Cs2La4Th2Ge5Se7 (space group P1) / GGA-PBEsol / total spin moment: 0.00 μB per formula unit
Ti3Co4Zn (space group R-3m) / BEEF-vdW / net moment per formula unit: 2.03 μB
BaCuCoF7 (space group C2) / r²SCAN / total magnetic moment: 0.00 μB per formula unit
Sr5P2O2 (space group Cmcm) / r²SCAN / total magnetic moment: 0.00 μB/formula unit